In the lab, Sr2Al(CO3)F5 (P21/c) shows a refractive index of 1.527 (stenonite, monoclinic, at 589 nm, single value). When stenonite (Sr2Al(CO3)F5) is calculated with r²SCAN, the electronic permittivity is 2.30, the ionic permittivity is 4.58, the refractive index is 1.52, the birefringence is 0.083, the reflectance below the gap is 0.042 and the electronic polarisability is 11.1 Å³ per formula unit.
When spinel MgRh2O4 (space group Fd-3m) is calculated with r²SCAN, the electronic permittivity is 6.08, the ionic permittivity is 3.58, the refractive index is 2.47, the birefringence is 0.000, the reflectance below the gap is 0.179 and the electronic polarisability is 11.7 Å³ per formula unit.